With PBE, we obtain for In₄SbAs₃ (space group P-43m, #215) a mixing enthalpy with respect to F-43m InAs and F-43m InSb of 16.86 meV atom⁻¹.